r2SCAN + SOC run on CaCdSn (No. 189) (remark: The undoped crystal's own electrons and holes change the coefficient by 10 μV/K or more up to 10²⁰ per cm³ at 300 K, up to 10²⁰ at 600 K and up to 10²⁰ at 900 K, and the second set's often at heavier doping and lower temperature too. Those values, of which some even have their sign reversed, hang on the overlap, and on giving electrons and holes the same relaxation time. r2SCAN can close a real gap. HSE06 gives these bands no gap) finished: intrinsic S at 300 K = -69 μV/K, intrinsic S at 600 K = -79 μV/K, intrinsic S at 900 K = -76 μV/K
r2SCAN+U run on CsFe₃V₂O₁₀ (No. 146) finished: crystallographic density Dx = 3.74 g cm⁻³, energy relative to competing phases = 75 meV per atom
DFT-PBEsol run on ordered Cd₀.₈Hg₀.₂Se₀.₂Te₀.₈ (No. 82), +1.2% [110] uniaxial strain finished: lowest optical-branch frequency at the BZ center (negative for an imaginary mode) = 32.63 cm^-1
r2SCAN + SOC run on Fe6CoRh (P4/mmm) finished: orbital magnetic moment of cobalt with spins along c = 0.069 Bohr magnetons, orbital moment μL of Co for spins parallel to the a axis = 0.069 Bohr magnetons
DFT-r2SCAN run on BaMg₂Ga (No. 129) finished: g(EF) = 0.55 per eV per atom
DFT-r2SCAN run on ordered ZrCuGe₀.₅Si₀.₅As (No. 115) finished: n(Ge 4p) per atom summed over filled states = 2.8, occupied Ge 4p band center relative to the Fermi level = -3.80 eV, n(Si 3p) per atom summed over filled states = 2.7, occupied Si 3p band center relative to the Fermi level = -3.71 eV, n(As 4s) per atom summed over filled states = 1.6, occupied As 4s band center relative to the Fermi level = -12.26 eV
DFT-r2SCAN run on PtCrO₄ (No. 109) finished: CIE 1976 lightness = 58, a* = -4, CIELAB b* = 0.00, C* (CIELAB color) = 4
DFT-r2SCAN run on SrPt(PO₄)₂ (No. 12) finished: high-frequency dielectric constant = 3.54, vibrational part of the static dielectric constant = 8.37, refractive index = 1.88, refractive index anisotropy (Δn) = 0.122, reflectance in the transparent region below the gap = 0.094, electronic polarisability = 16.7 Å³ per formula unit
r2SCAN+rVV10 run on HgOsCl₆ (No. 15) finished: ΔE_hull = 21 meV per atom, cohesion energy = 2.87 eV atom⁻¹, crystallographic density Dx = 4.81 g cm⁻³, ΔHf (incl. SOC) = -0.715 eV atom⁻¹
r2SCAN with HSE06 band edges run on PtF4 (Fdd2), interstitial F finished: E_ZPL (hole capture, initial charge -1) = 2.02 eV, reorganisation energy λ for hole capture by a centre of charge -1 = 0.32 eV, emission peak energy for radiative hole capture in charge state -1 = 1.69 eV
DFT-r2SCAN run on BaPdCuSi2 (I-4m2) finished: g(EF) = 0.51 per eV per atom
HISS run on (100)-oriented HfSi₂C₃ surface (No. 44), film thickness 4.8 Å finished: calculated lowest direct band-gap energy E_dir = 0.936 eV
DFT-r2SCAN run on MgPaUO₆ (No. 163) finished: Bader volume averaged over Mg sites = 4.7 Å3, Bader volume averaged over Pa sites = 15.9 Å3, Bader volume averaged over U sites = 15.3 Å3, Bader volume averaged over O sites = 14.3 Å3
DFT-r2SCAN run on Y₂RhCu (No. 11) finished: bulk modulus = 82 GPa
r2SCAN+D3(BJ)-ATM run on NaRhTe₂ (No. 166) finished: mean atomic volume = 24.9 Å^3/atom
DFT-r2SCAN run on Sr₂CaPt₆PdB₂ (No. 2) finished: cell length a = 5.544 Å, b-axis length = 5.544 Å, unit-cell parameter c = 8.367 Å
DFT-HSE06 run on BaSc(BO₃)₂ (No. 15) finished: magnitude of the largest O magnetic moment within atomic spheres = 0.16 Bohr magnetons
DFT-r2SCAN run on Pd₃Cu (No. 139) finished: crystallographic density Dx = 11.22 g cm⁻³, energy relative to competing phases = 5 meV per atom, cohesion energy = 4.10 eV atom⁻¹, density of states at the Fermi level = 1.04 per eV per atom
DFT-r2SCAN run on Mg₈PdPt₂ (No. 71) finished: Drude plasma energy ħΩ_p = 5.30 eV, root-mean-square Fermi velocity = 7.94 ×10⁵ m/s, λ × ρ0 = 14.6 ×10⁻¹⁶ Ω m², lowest Drude plasma frequency = 3.86 eV, maximum plasma frequency = 6.19 eV, ρλ product along the best axis = 11.4 ×10⁻¹⁶ Ω m²
DFT-PBEsol run on CaHf₂Ir₂ (No. 139), same cell size and shape as CaNb₂Ir₂ finished: resistivity ρ at 300 K = 32.8 μΩ cm
DFT-r2SCAN run on La₂Au₃Al₄Si (No. 115) finished: zz component of the La electric-field-gradient tensor in its principal axis system = -5.85 ×10²¹ V/m², EFG asymmetry (La) = 0.96, magnitude of e²qQ/h at the La site = 29.1 MHz, highest-frequency La NQR line = 5.63 MHz, zz component of the Si electric-field-gradient tensor in its principal axis system = -4.53 ×10²¹ V/m², EFG asymmetry (Si) = 0.00
DFT-r2SCAN run on CoNiY metallic glass (atomic ratio Co:Ni:Y = 57:27:16) (remark: a learned potential made the glass) finished: phonon heat capacity Cv(100 K) in the harmonic approximation = 0.241 J/(g K), phonon heat capacity Cv(150 K) in the harmonic approximation = 0.308 J/(g K), phonon heat capacity Cv(200 K) in the harmonic approximation = 0.340 J/(g K), phonon heat capacity Cv(250 K) in the harmonic approximation = 0.357 J/(g K), phonon heat capacity Cv(300 K) in the harmonic approximation = 0.367 J/(g K), phonon heat capacity Cv(400 K) in the harmonic approximation = 0.377 J/(g K)
r2SCAN with HSE06 band edges run on Sc₄In₂O₉ (No. 165), indium-on-scandium antisite, 4d site at (1/3, 2/3, 0.31), at the chemical potential limit minimizing the defect formation energy finished: formation energy at the VBM for charge state 0 = -0.02 eV, formation energy at the VBM for charge state -1 = 5.66 eV, formation energy at the VBM for charge state -2 = 11.46 eV
r2SCAN+U run on K2FeF4 (I4/mmm) finished: ΔE_hull = 0.0 meV per atom, crystallographic density Dx = 3.11 g cm⁻³
the study of a defect in HSE06 (in r2SCAN's lattice) run on ordered Mg₀.₂₅Cd₀.₂₅Zn₀.₅Te (No. 121), antimony atom occupying a tellurium lattice site finished: donor ionisation energy EC − ED calculated with HSE06 = 2.08 eV, defect acceptor ionization energy EA − EV calculated with HSE06 = 0.61 eV, ionisation energy of the defect's deepest level with respect to the nearer band edge (HSE06) = 0.61 eV
DFT-r2SCAN run on (010)-oriented lead sulfite surface (No. 11), film thickness 8.0 Å finished: surface ionization energy = 6.21 eV
r2SCAN+D3(BJ) run on ordered In₀.₂₅Ga₀.₃₇₅Al₀.₃₇₅Sb (No. 1), tin atom occupying an antimony lattice site (site 6 of 8), substituted fraction x = 1/16 (remark: doubtful: it includes the strain energy of another functional's geometry) finished: energy of substitution = 0.75 eV
DFT-HSE06 run on Sr₃TiRuO₇ (No. 107) finished: calculated bandgap Eg for a single spin orientation = 1.69 eV
DD-PBE0 run on Ca₄PCl₅ (No. 12), +1% [100] uniaxial strain finished: calculated energy gap = 3.90 eV
AM05 run on MoAu₇ (No. 187) (remark: doubtful: it includes the strain energy of another functional's geometry) finished: E_form = 0.21 eV atom⁻¹
DFT-r2SCAN run on Cs2PtF6 (Fm-3m) finished: E_form = -2.40 eV atom⁻¹
HSE06 + SOC run on AgHg₂GaS₄ (No. 121), hole transport finished: highest power factor normalised by the relaxation time at 300 K = 15 ×10¹⁰ W/(m K² s), highest power factor normalised by the relaxation time at 600 K = 41 ×10¹⁰ W/(m K² s), highest power factor normalised by the relaxation time at 900 K = 59 ×10¹⁰ W/(m K² s)